KLi$_{2}$SbI$_{6}$ (R$\bar{3}$, no. 148) was studied in r2SCAN+rVV10, where its band centre from the valence band top (filled shells, I 5p) equals -1.49 eV.

CsLaCdBr$_{6}$ (P$\bar{3}$1c, no. 163) was studied in r2SCAN+rVV10, where its band centre from the valence band top (filled shells, Cd 4d) equals -6.69 eV, its electrons per atom (filled shells, Br 4p) equals 5.5 and its band centre from the valence band top (filled shells, Br 4p) equals -0.89 eV.

Within r2SCAN+rVV10, RbKSiTe$_{2}$S (C2/m, no. 12) is found to have a band centre from the valence band top (filled shells, Te 5s) of -9.90 eV, an electrons per atom (filled shells, Te 5p) of 4.8, a band centre from the valence band top (filled shells, Te 5p) of -1.12 eV, an electrons per atom (filled shells, S 3p) of 4.7 and a band centre from the valence band top (filled shells, S 3p) of -3.35 eV.

Within r2SCAN+rVV10, KBeGaBr$_{4}$ (P2$_{1}$/m, no. 11) is found to have a band centre from the valence band top (filled shells, Br 4p) of -1.67 eV.

NbC$_{2}$H$_{6}$SeCl$_{5}$ (Cmc2$_{1}$, no. 36) was studied in r2SCAN+rVV10, where its band centre from the valence band top (filled shells, Se 4p) equals -2.24 eV, its electrons per atom (filled shells, Cl 3p) equals 5.3 and its band centre from the valence band top (filled shells, Cl 3p) equals -2.43 eV.

Rb$_{4}$Tl$_{3}$AgBr$_{8}$ (R$\bar{3}$m, no. 166) was studied in r2SCAN+rVV10, where its band centre from the valence band top (filled shells, Ag 4d) equals -1.57 eV, its electrons per atom (filled shells, Br 4p) equals 5.6 and its band centre from the valence band top (filled shells, Br 4p) equals -1.39 eV.

CsLiSnCl$_{4}$ (P2$_{1}$/m, no. 11) was studied in r2SCAN+rVV10, where its band centre from the valence band top (filled shells, Cl 3p) equals -2.02 eV.